We ran TM on Cs₂PbSeSO₈ (space group No. 160) and found that its average volume per atom is 17 A^3/atom.